First-principles data

- PbGeP2 (I-42d), at the lattice parameters of CdGeP2: WC density of states within about 0.2 eV of the Fermi energy 0.344 states/eV per atom
- TiSi3C4 (R3m): DFT (PBEsol) electron effective mass 0.87 m₀